{"compound": "AgCu₂In", "space_group": "F4̄3m, #216", "method": "PET-OMat-S (machine-learned potential)", "volume of the conventional unit cell [Å³]": 254.9, "number of atoms in the cell": 16}